Compound	Space group	System	Method	Result
VCrAs2	Pnnm	double counting: fixed, kelvin: 600	PBEsol+DMFT at 600 K with a fixed double counting	magnetic-ion contribution to the states at the poorer edge of the DMFT gap (0 if there is no gap or a wide band sets it) 0.0 %
Mn2Pd3As	P-3m1	double counting: fixed, kelvin: 600	PBEsol+DMFT at 600 K with a fixed double counting	magnetic-ion contribution to the states at the poorer edge of the DMFT gap (0 if there is no gap or a wide band sets it) 0.0 %; average long-lived magnetic moment of the Mn atoms from DMFT 4.1 μ_B
Cu2NiO4	Fd-3m	double counting: fixed, kelvin: 600	PBEsol+DMFT at 600 K with a fixed double counting	magnetic-ion contribution to the states at the poorer edge of the DMFT gap (0 if there is no gap or a wide band sets it) 0.0 %
Ni2TeI	P4mm	double counting: fixed, kelvin: 600	PBEsol+DMFT at 600 K with a fixed double counting	magnetic-ion contribution to the states at the poorer edge of the DMFT gap (0 if there is no gap or a wide band sets it) 0.0 %
LuMnCo4	Cmmm	double counting: fixed, kelvin: 1200	PBEsol+DMFT at 1200 K with a fixed double counting	magnetic-ion contribution to the states at the poorer edge of the DMFT gap (0 if there is no gap or a wide band sets it) 0.0 %
MgNiO2	P4/mmm	double counting: following, kelvin: 600	PBEsol+DMFT at 600 K	magnetic-ion contribution to the states at the poorer edge of the DMFT gap (0 if there is no gap or a wide band sets it) 50 %
FeNiAl2	Fm-3m	double counting: fixed, kelvin: 600	PBEsol+DMFT at 600 K with a fixed double counting	magnetic-ion contribution to the states at the poorer edge of the DMFT gap (0 if there is no gap or a wide band sets it) 0.0 %
CaCuO2	P4/mmm	double counting: following, kelvin: 600	PBEsol+DMFT at 600 K	magnetic-ion contribution to the states at the poorer edge of the DMFT gap (0 if there is no gap or a wide band sets it) 0.0 %